crystal  space group  functional  result
Sn2Cu2La  #129  r²SCAN  unit-cell volume (Z = 2) 214.8 Å³
LiMgPO4  Pnma  r²SCAN  volume of the unit cell 278.9 Å³; number of formula units Z 4
SnCdTlKSe4  #23  r²SCAN  volume of the conventional unit cell 460.5 Å³; number of atoms in the cell 16
Fe2Pt5Ni3  P4/mmm  EAM (force field)  unit cell volume (Z = 1) 126.9 Å³; volume per atom 12.69 Å³
Y2Ag2Te3S  Cm  GGA-PBEsol  conventional cell volume (16 atoms) 418.3 Å³
Al2Au5SrAs  #25  r²SCAN  cell volume V (Z = 8) 1412 Å³
Sc8Fe2InGa5  I4/mmm  r²SCAN  volume of the unit cell 580.1 Å³; number of formula units Z 2; volume per atom 18.13 Å³
WMo3V6  #38  GGA-PBEsol  unit cell volume 276.5 Å³; number of formula units Z 2
ZrB  #62  HSE  cell volume 107.6 Å³; number of atoms in the cell 8
Nb2Ge  I4/mmm  r²SCAN  volume of the unit cell (Z = 2) 102.5 Å³; volume per atom 17.08 Å³
Pt5Fe  #123  GGA-PBEsol  unit cell volume (6 atoms) 86.82 Å³
Ge2Sn  #156  LDA  volume of the unit cell (6 atoms) 152.8 Å³
Sn2GeSTe2  #8  GGA-PBEsol  cell volume V 323.0 Å³; number of formula units Z 2
AlInCaF6  #149  r²SCAN  unit cell volume (9 atoms) 151.8 Å³
HfMnCoRh  F-43m  GGA-PBEsol  cell volume 227.8 Å³; number of formula units Z 4
AlLiIrZr  #216  LDA  cell volume 241.4 Å³; number of formula units Z 4; volume per atom 15.09 Å³